{"compound": "Sr2VMoO6", "space_group": "I4/mmm", "method": "r2SCAN+U", "ΔE_hull [meV per atom]": 23, "mass density [g cm⁻³]": 5.68}
{"compound": "Br1 F8 Sb1", "space_group": "Pcca", "method": "r2SCAN+rVV10", "ΔE_hull [meV per atom]": 0.0, "cohesive energy per atom [eV per atom]": 3.02, "mass density [g cm⁻³]": 3.94, "energy of formation including the spin-orbit interaction [eV per atom]": -1.881, "lab value": "Br1 F8 Sb1 (orthorhombic): density = 3.65 g/cm³ (single crystal, X-ray density, single-crystal X-ray diffraction); Br1 F8 Sb1 (phase not stated): formation enthalpy = -1773 kJ/mol, or -1.838 eV/atom"}
{"compound": "Be1 Br3 Li1", "space_group": "P2₁/m", "method": "r2SCAN+rVV10", "ΔE_hull [meV per atom]": 45, "cohesive energy per atom [eV per atom]": 3.33, "mass density [g cm⁻³]": 3.56}
{"compound": "thortveitite-type In₂Ge₂O₇", "method": "r2SCAN", "ΔE_hull [meV per atom]": 0.0, "cohesive energy per atom [eV per atom]": 4.79, "mass density [g cm⁻³]": 5.66}
{"compound": "K2 Pt1 Se1 Te1", "space_group": "Imm2", "method": "r2SCAN+rVV10", "ΔE_hull [meV per atom]": 17, "cohesive energy per atom [eV per atom]": 3.62, "mass density [g cm⁻³]": 5.48, "energy of formation including the spin-orbit interaction [eV per atom]": -0.960}
{"compound": "Ce1 Na1 S3 Tl1", "space_group": "P2₁/m", "method": "r2SCAN+rVV10", "ΔE_hull [meV per atom]": 43, "cohesive energy per atom [eV per atom]": 4.33, "mass density [g cm⁻³]": 5.09, "energy of formation including the spin-orbit interaction [eV per atom]": -1.470}
{"compound": "C14H15BrN2O", "space_group": "P-1", "method": "r2SCAN+rVV10", "ΔE_hull [meV per atom]": 207, "cohesive energy per atom [eV per atom]": 4.86, "mass density [g cm⁻³]": 1.67}
{"compound": "P1 Si1", "space_group": "C2/m", "method": "r2SCAN+rVV10", "ΔE_hull [meV per atom]": 0.0, "cohesive energy per atom [eV per atom]": 4.35, "mass density [g cm⁻³]": 2.37, "lab value": "P1 Si1 (Cmc21): density = 2.4 g/cm³ (powder)"}